First-principles data

We ran GGA-PBE on ZrAs (Fm-3m) and found that its conventional cell volume (8 atoms) is 163.4 Å³. When InBiSb (P63/mmc) is calculated with GGA-PBEsol, the volume of the conventional unit cell (6 atoms) is 170.5 Å³ and the volume per atom is 28.42 Å³. When Zn2TeS (P-4m2) is calculated with PET-OMat-S+D3(BJ) (machine-learned potential), the volume of the unit cell is 94.50 Å³, the number of atoms in the cell is 4 and the volume per atom is 23.63 Å³. When Sr10(O2)(PO4)6 (P-6) is calculated with r²SCAN, the unit cell volume is 603.5 Å³ and the number of atoms in the cell is 42.